Crystal; Symmetry; Theory; Mean bond length between the W site and its 12 nearest neighbours [Å]
Al4Co4WNbTi2; Cm, no. 8; r²SCAN; 2.753